- Pd<sub>3</sub>RhCo<sub>6</sub> (Amm2, orthorhombic): DFT (r2SCAN) (remark: another spin order may be lower) magnetic moment 13.23 μB/formula unit
- Sr<sub>3</sub>Pd<sub>4</sub>Pt<sub>2</sub>Zn<sub>6</sub> (I4/mmm, tetragonal): r2SCAN+rVV10 total magnetic moment 0.00 μB/formula unit
- V<sub>5</sub>Te<sub>8</sub> (C2/m, monoclinic): DFT-PBEsol net moment 7.96 μB/formula unit
- CdFe<sub>2</sub>O<sub>4</sub> (Imma, orthorhombic): DFT-PBEsol total magnetic moment 0.04 μB/formula unit